formula  space group  case  method  remark  result  measured
iron monoaluminide  P4/mmm, tetragonal  -  r²SCAN  -  bulk modulus K 110 GPa  FeAl (B2, Pm-3m): bulk modulus 150 GPa
SnS2 on Mo0.75W0.25S2  -  -  r2SCAN+rVV10 with HSE06 band edges  -  conduction band offset of SnS2 with respect to Mo0.75W0.25S2 -0.838 eV  -
TiS  P-6m2  electrons  r2SCAN + spin-orbit coupling  The undoped crystal's own electrons and holes change the coefficient by 10 μV/K or more up to 10²¹ per cm³ at 300 K, up to 10²¹ at 600 K and up to 10²¹ at 900 K, and the second set's often at heavier doping and lower temperature too. Those values, of which some even have their sign reversed, hang on the overlap, and on giving electrons and holes the same relaxation time. r2SCAN can close a real gap. HSE06 gives these bands no gap  Seebeck coefficient α for a doping density of 1e+18/cm³ at 300 K 12 μV K⁻¹; Seebeck coefficient α for a doping density of 1e+19/cm³ at 300 K 12 μV K⁻¹; Seebeck coefficient α for a doping density of 1e+20/cm³ at 300 K 10 μV K⁻¹; Seebeck coefficient α for a doping density of 1e+21/cm³ at 300 K -4 μV K⁻¹  -
YTa3O9  P21/m, monoclinic  -  HSE06  -  computed minimum vertical gap between the valence and conduction bands 5.09 eV; computed band gap including spin-orbit coupling 4.89 eV; computed lowest direct energy gap with spin–orbit effects 5.04 eV  -
Sr2LaBiO6  C2/m  -  r²SCAN  -  bulk modulus divided by modulus of rigidity 2.67; speed of longitudinal sound waves 5.24 km/s; speed of sound (transverse waves) 2.62 km/s; average sound speed v_avg 2.94 km/s; Debye temperature 347 K; minimum phonon thermal conductivity 0.92 W/(m K)  -
BaCoIn3  Pm-3m, cubic  -  r²SCAN  -  bulk modulus K 54 GPa  -
tetragonal ADA (ADA)  -  p-type transport  HSE06 + spin-orbit coupling  The holes are so heavy that they may hop rather than move in bands, which the calculation assumes  peak relaxation-time-normalized power factor at 300 K 12 ×10¹⁰ W/(m K² s); peak relaxation-time-normalized power factor at 600 K 11 ×10¹⁰ W/(m K² s); peak relaxation-time-normalized power factor at 900 K 9.6 ×10¹⁰ W/(m K² s)  -
YFe2Al  Pmma, orthorhombic  -  r²SCAN  -  main component Vzz of the EFG tensor at Y 3.46 ×10²¹ V/m²; quadrupole asymmetry parameter for yttrium 0.78; main component Vzz of the EFG tensor at Al 1.38 ×10²¹ V/m²; quadrupole asymmetry parameter for aluminum 0.10; magnitude of e²qQ/h at the Al site 4.89 MHz; highest Al NQR frequency 1.47 MHz  -
AgNiFeSnO5  Pmn21  -  r2SCAN+U  -  maximum local magnetic moment 3.73 μ_B  -
ordered Sr0.25Ca0.75S  Cmmm, orthorhombic  at 600 K  r²SCAN  -  cubic anharmonicity of the forces at classical thermal amplitudes as a percentage of the harmonic term 25; four-phonon percentage of the total scattering rate of heat-carrying phonons 17; tunnelling contribution as a percentage of thermal conductivity 6  -
non-crystalline Zr18.18Al18.18O63.64  -  point defect Ge_Al, mean over sites, Fermi level at the valence band's top, against Ge and fcc Al  r²SCAN  the same calculation in HSE06 failed its lab check; a learned potential made the glass  ΔEf (charge state +1) 2.05 eV; ΔEf (charge state 0) 5.77 eV; ΔEf (charge state -1) 8.16 eV  -
RaSrMgP2  Cmc21  -  r2SCAN+rVV10 shifted to the HSE06 gap  -  index of refraction along a at a wavelength of 589 nm 3.08; refractive index along the b axis at 589 nm 3.18; RI at 589 nm (along c) 3.15  -
platinum monosulfide  P42/m, tetragonal  point defect As_S, in the growth that favours it most  r2SCAN with HSE06 band edges  further charges may be stable  formation energy at the VBM for charge state -1 1.64 eV  -
KLiHgF6  P312  neutral He interstitial, 27-atom cell  r2SCAN+SOC  doubtful: the average over energy may be far from the value at the Fermi level itself, and can even change the other way  near-Fermi-level density of states (DOS, window half-width ≈ 0.4 eV) 0.590 states/eV per atom  -
Cs2Li2Cu2Te3  I-4m2, tetragonal  (001) face  r2SCAN+rVV10  -  surface semilocal ionization energy 1.14 eV; surface electron affinity χ from a semilocal functional 0.08 eV  -
LaAu2Ga2  I4/mmm  -  r²SCAN  -  average partial charge on lanthanum by Bader partitioning 1.64 e; average partial charge on gold by Bader partitioning -0.94 e; average partial charge on gallium by Bader partitioning 0.12 e  -
Rb2NiAuBr6  I4/mmm, tetragonal  -  r2SCAN+U+rVV10  -  CBM effective mass 1.50 m₀  -
K2LiAlP2  Ibam, orthorhombic  point defect v_Al  r2SCAN with HSE06 band edges  further charges may be stable  number of unpaired electrons (q = +2) 1; number of unpaired electrons (q = -2) 1; number of unpaired electrons (q = -3) 0.00  -
RhNb8Mo3O32  P1, triclinic  -  r²SCAN  -  formation energy per atom -2.41 eV per atom  -
Lu3BiMo2O12  P-1, triclinic  (01-1) face  r2SCAN+U  -  VBM depth below vacuum 6.90 eV  -
InGaAsP  R3m, rhombohedral  (11-20) face  the study of adsorption in HSE06 (starting from r2SCAN+rVV10's structures)  -  HSE06 ΔE_ads(O) 0.63 eV; HSE06 ΔE_ads(S) -0.13 eV; oxygen adsorption energy minus sulfur adsorption energy with the HSE06 hybrid functional 0.76 eV  -
BaCa6O(PO4)4  R-3m, rhombohedral  -  GW (G₀W₀@r2SCAN)  -  computed minimum vertical gap between the valence and conduction bands 7.22 eV; quasi-particle pole strength at the valence band top 0.78; quasiparticle residue at the bottom of the conduction band 0.87; computed band gap including spin-orbit coupling 7.21 eV; computed lowest direct energy gap with spin–orbit effects 7.21 eV  -
KCu2NbSe4  Ama2, orthorhombic  point defect Ti_Nb, in the growth that favours it most  r2SCAN+rVV10 with HSE06 band edges  -  E_form (EF at midgap) -0.13 eV  -
Ba2WO5  Pnma, orthorhombic  point defect v_O, site 4a at 0 0 0  DD-RSH-CAM  further charges may be stable  (1+/2+) double donor level above the valence band 4.57 eV; (1+/2+) double donor level below the conduction band 1.08 eV; (0/1+) donor level above the valence band 4.93 eV; donor ionization energy (0/1+) 0.72 eV  -
C3H7NO2S  P212121  -  HSE12s  -  CBM effective mass 2.41 m₀  -
Zr2NbGe  P4/mmm, tetragonal  -  r²SCAN  -  elastic stiffness C11 178 GPa; elastic stiffness C12 121 GPa; elastic stiffness C13 87.2 GPa; elastic stiffness C33 206 GPa; elastic stiffness C44 61.1 GPa; elastic stiffness C66 47.2 GPa  -
SrLa5In6  Immm  -  r²SCAN  -  mean imaginary dielectric constant ε₂ due to interband transitions at wavelengths of 800 to 2500 nm 33  -
Li4Ag4Al  I4/mmm, tetragonal  -  r²SCAN  -  nearest-neighbour bond length d(Ag–Al) 2.69 Å; nearest-neighbour bond length d(Li–Ag) 2.75 Å  -
Ag2MnGaSe4  Aem2, orthorhombic  -  TM  -  near-Fermi-level density of states (DOS, window half-width ≈ 0.4 eV) 0.363 states/eV per atom; spin polarization near the Fermi level 60.13 %; highest spin magnetic moment among all atomic sites 4.003 μ_B  -
Sc3RhAg  Cmcm, orthorhombic  -  r²SCAN  -  nearest-neighbour bond length d(Sc–Ag) 2.85 Å; nearest-neighbour bond length d(Sc–Rh) 2.85 Å  -
SrSc2F8  C2/m  -  r²SCAN  -  bulk modulus K 111 GPa  -
Ta3CoAl2N  Fd-3m, cubic  -  r²SCAN  -  total magnetic moment per atom 0.00 μB per atom  -